First-principles data

## MnPu2N2Te2 (space group C2/m)
r2SCAN meta-GGA results
states at Fermi level with spin-orbit coupling: 0.33 per eV per atom

## magnesium mercury oxide (Mg₃HgO₄) (space group Cmmm, orthorhombic), magnesium self-interstitial (Mgᵢ)
DD-RSH-CAM results
remark: further charges may be stable
transition level above valence band (+2/0): 2.74 eV
transition level below conduction band (+2/0): 0.57 eV

## lanthanum rhodium zinc silicide (LaRh₂ZnSi) (space group P4/nmm, tetragonal)
r2SCAN meta-GGA results
wavelength (dip in reflectance): 480 nm
reflectance (dip in reflectance): 48 %

## bismuth rhodium bromide (BiRhBr₆) (space group C2, monoclinic)
r²SCAN+rVV10 shifted to the HSE06 gap results
refractive index at long wavelengths: 2.30
electronic permittivity: 5.31
refractive index at 589 nm: 2.47
birefringence at long wavelengths: 0.077
birefringence at 589 nm: 0.093
onset of direct absorption at 1 per μm: 2.54 eV